First-principles data

Task: estimate the BSE on r2SCAN result for CuPt₂S₄ (space group P2/m).
Answer: linear dichroism in S K-edge XAS 0.20 Mb and BSE depth of the lowest-energy S K-edge XAS peak below the CBM -0.2 eV